Computed values

- Ta3V3C [Fd-3m, #227]: r²SCAN cell volume (112 atoms) 1595 Å³